Calculated properties

When CrMnNi2 (I4/mmm) is calculated with r2SCAN, the Re(ε) at 633 nm is 10 and the ε2 at 633 nm is 53. We ran r2SCAN on NbV4Ga (Cmmm) and found that its V/N is 14.6 Å³/atom. We ran r2SCAN on MgMoPt2 (P4/mmm) and found that its L* is 81, its CIE a* is 3, its color parameter b* is 2 and its C* is 3. We ran r2SCAN on Sr2N2Br (C2/c) and found that its mean Bader basin volume V_Bader of Sr is 18.6 Å3, its mean Bader basin volume V_Bader of N is 15.8 Å3 and its mean Bader basin volume V_Bader of Br is 37.5 Å3.